Calculated properties

Task: estimate the r²SCAN result for Ta2WAu in P4/nmm.
Answer: volume of the conventional unit cell 137.4 Å³ and number of formula units Z 2

Q: What does r2SCAN+rVV10 give for ordered WS$_{1.25}$Se$_{0.75}$ in Pm?
A: The unit cell volume (12 atoms) is 235.8 Å³.

Q: What does PET-OMat-S (machine-learned potential) give for Fe2CrCSn in P4/mmm?
A: The cell volume is 58.92 Å³ and the number of formula units Z is 1.

Task: estimate the PET-OMAD-S (machine-learned potential) result for Na2BeS2 in Ibam.
Answer: volume of the conventional unit cell 364.4 Å³ and number of atoms in the cell 20

Task: estimate the r²SCAN result for CsMgBr3 in Pm-3m.
Answer: unit-cell volume 156.6 Å³ and number of formula units Z 1

Task: estimate the r²SCAN result for S$_{6}$ScY$_{3}$ in P2$_{1}$/m.
Answer: cell volume 443.8 Å³, number of formula units Z 2 and volume per atom 22.19 Å³

Q: What does EAM (force field) give for Mo3Ni2AgAl15 in Cm (remark: doubtful: it relaxed to a cell whose proportions differ from the given one's by over 8%)?
A: The unit cell volume (Z = 2) is 683.7 Å³ and the volume per atom is 16.28 Å³.

Q: What does r²SCAN give for monoclinic AlNbO4 in C2/m?
A: The cell volume is 281.8 Å³ and the number of formula units Z is 4.

Task: estimate the r2SCAN+rVV10 result for Cd$_{3}$Hg$_{8}$MnTe$_{12}$ in P1.
Answer: unit cell volume (24 atoms) 824.6 Å³ and volume per atom 34.36 Å³

Q: What does GGA-PBEsol give for HgMgO$_{4}$Zn$_{2}$ in P3m1?
A: The conventional cell volume is 103.2 Å³ and the number of formula units Z is 1.

Q: What does PET-OMat-S (machine-learned potential) give for IrRu$_{3}$ in R$\bar{3}$m?
A: The unit-cell volume (hexagonal axes) is 167.8 Å³ and the number of atoms in the cell is 12.

Q: What does r²SCAN give for CaHBr in P4/nmm?
A: The volume of the unit cell (Z = 2) is 121.0 Å³.